DFT results

monoclinic indium gallium selenide In<sub>3</sub>GaSe<sub>4</sub> (Pm) / PBE+D3(BJ) / unit cell volume 223.9 Å³ / number of formula units Z 1
PtSiSb2 (Pca21) / r2SCAN+rVV10 / unit cell volume 1402 Å³ / number of atoms in the cell 64
Ba5Cd2Ga3Pb (P-6m2) / DFT-r2SCAN / unit cell volume 370.8 Å³ / number of formula units Z 1 / volume per atom 33.71 Å³
Ba2SiO4 (P21/m) / r2SCAN+D4 / unit cell volume 242.7 Å³ / number of atoms in the cell 14
tetragonal Tl<sub>2</sub>CdGeTe<sub>4</sub> (I-42m) / DFT-r2SCAN / unit cell volume 522.3 Å³ / number of atoms in the cell 16
Fe2PtAlC (P4/mmm) / MS-PBEl (remark: doubtful: the cell isn't fully relaxed) / unit cell volume 59.01 Å³ / number of formula units Z 1
orthorhombic Mo<sub>3</sub>Ir<sub>2</sub>Cu<sub>3</sub> intermetallic (Amm2) / DFT-PBEsol / unit cell volume 220.5 Å³ / number of atoms in the cell 16
rhombohedral Mg<sub>2</sub>Hg<sub>2</sub>Se<sub>3</sub>Te (R3m) / PET-OMat-S (machine-learned potential) / unit cell volume (hexagonal axes) 727.5 Å³ / number of atoms in the cell 24
RbNaO2 (Pmmn) / DFT-r2SCAN / unit cell volume 415.8 Å³ / number of formula units Z 6
Zr2Ir2CoNiAl2 (P-4m2) / DFT-PBEsol / unit cell volume (Z = 1) 118.7 Å³ / volume per atom 14.84 Å³
triclinic hafnium sulfide Hf<sub>3</sub>S<sub>5</sub> (P-1) / r2SCAN+rVV10 / unit cell volume (32 atoms) 656.0 Å³ / volume per atom 20.50 Å³
hexagonal cerium sesquioxide / vdW-DF2 / unit cell volume (5 atoms) 84.85 Å³ / volume per atom 16.97 Å³